Computed values

[r²SCAN+rVV10] C26H24CuN6O6 (#2): E above hull = 203 meV/atom, cohesive energy Ec = 5.08 eV atom⁻¹, density = 1.61 g cm⁻³